Simulation summary

Within SevenNet-0 (machine-learned potential), Ba3Tl2P4 (C2/c) is found to have a conventional cell volume of 1154 Å³, a number of formula units Z of 4 and a volume per atom of 32.04 Å³.

Within DFT (r2SCAN), CaHfO6Te (Pna21) is found to have a cell volume (Z = 4) of 455.4 Å³.

Within DFT-PBE, AgCo (Pm-3m) is found to have a unit cell volume (2 atoms) of 28.92 Å³ and a volume per atom of 14.46 Å³.

MgO3Pt (R3c) was studied in DFT (r2SCAN), where its cell volume V (hexagonal axes, Z = 6) equals 315.0 Å³ and its volume per atom equals 10.50 Å³.

Within DFT-PBEsol, AgBi2Cu2La (P-3m1) is found to have a unit cell volume (6 atoms) of 131.0 Å³.

O7ThV2 (I4/mmm) was studied in DFT (r2SCAN), where its cell volume V equals 244.0 Å³, its number of atoms in the cell equals 20 and its volume per atom equals 12.20 Å³.

AuHfLu2 (P4/mmm) was studied in hybrid DFT (HSE06), where its volume of the conventional unit cell equals 96.31 Å³, its number of formula units Z equals 1 and its volume per atom equals 24.08 Å³.

IrMg3 (P63/mmc) was studied in BEEF-vdW, where its cell volume equals 153.1 Å³, its number of formula units Z equals 2 and its volume per atom equals 19.14 Å³.

Br2CeO (P63/mmc) was studied in r²SCAN+rVV10, where its volume of the conventional unit cell equals 187.8 Å³ and its number of formula units Z equals 2.

In2N8Si3Zn3 (Pm) was studied in PET-OMAD-S (machine-learned potential), where its unit cell volume equals 185.0 Å³ and its number of atoms in the cell equals 16.

ordered CoGe0.5Si0.5 (P21) was studied in PET-OMat-S (machine-learned potential), where its unit-cell volume (8 atoms) equals 93.35 Å³.

Within hybrid DFT (HSE06), LuS2Tl (P63/mmc) is found to have a cell volume V (Z = 2) of 202.6 Å³ and a volume per atom of 25.32 Å³.

Within DFT (r2SCAN), Cs4RbNp3O12 (Immm) is found to have a volume of the unit cell (40 atoms) of 740.4 Å³.

Within optB88-vdW, BiCl6Cs2Li (Fm-3m) is found to have a unit cell volume (Z = 4) of 1201 Å³.

Within DFT-PBEsol, MoSi2-type AlAu2 (I4/mmm) is found to have a unit-cell volume of 96.68 Å³ and a number of formula units Z of 2.

Hf2AsSe6 (C2/m) was studied in r²SCAN+rVV10, where its cell volume (18 atoms) equals 453.6 Å³.

KLaSe4Si (P21) was studied in r²SCAN+rVV10, where its volume of the unit cell (Z = 2) equals 402.5 Å³.

RhW (Pmma) was studied in PBEsol+SOC, where its conventional cell volume (Z = 2) equals 57.76 Å³.

CuFeMn2Pd6 (I-4m2) was studied in DFT (r2SCAN), where its unit-cell volume equals 572.4 Å³ and its number of formula units Z equals 4.

Within PET-OMAD-S (machine-learned potential), HfMoNa2O6 (R3) is found to have a conventional cell volume (hexagonal axes, 30 atoms) of 358.5 Å³.

MoS6W2 (Cm) was studied in CHGNet 0.3.0+D3(BJ) (machine-learned potential), where its unit cell volume (Z = 2) equals 317.1 Å³ and its volume per atom equals 17.62 Å³.

Within r²SCAN+rVV10, Ag2AlIO6 (Fm-3m) is found to have a unit cell volume (Z = 4) of 432.8 Å³ and a volume per atom of 10.82 Å³.

Al6GaP7 (R3m) was studied in vdW-DF3-opt2, where its unit-cell volume (hexagonal axes) equals 871.2 Å³, its number of formula units Z equals 3 and its volume per atom equals 20.74 Å³.

zinc-blende CdS (F-43m) was studied in PET-OMat-S (machine-learned potential), where its cell volume equals 209.2 Å³ and its number of atoms in the cell equals 8.

Within r²SCAN+rVV10, HoScTe (P4/nmm) is found to have a conventional cell volume (Z = 2) of 147.4 Å³ and a volume per atom of 24.57 Å³.

HfSe8Si2Zr (I-4) was studied in DFT-PBEsol, where its conventional cell volume equals 516.8 Å³ and its number of formula units Z equals 2.

Within HISS, Al2Ba2GeSiZn4 (Amm2) is found to have a cell volume V of 435.1 Å³, a number of atoms in the cell of 20 and a volume per atom of 21.76 Å³.

F6FeLi2Na (R3) was studied in r²SCAN+U, where its conventional cell volume (hexagonal axes, Z = 3) equals 326.1 Å³ and its volume per atom equals 10.87 Å³.

Ga4Li3 (P-4m2) was studied in DFT (r2SCAN), where its unit-cell volume equals 111.6 Å³, its number of formula units Z equals 1 and its volume per atom equals 15.95 Å³.

Cl5P4S6Ta (P-1) was studied in r²SCAN+rVV10, where its volume of the unit cell equals 790.4 Å³ and its number of atoms in the cell equals 32.

Nb2TaTiW2 (Cmmm) was studied in DFT (r2SCAN), where its volume of the unit cell equals 204.7 Å³, its number of formula units Z equals 2 and its volume per atom equals 17.06 Å³.

Within DFT-PBE, Ba2CsI6Tl (Pmn21) is found to have a unit cell volume of 1077 Å³ and a number of atoms in the cell of 20.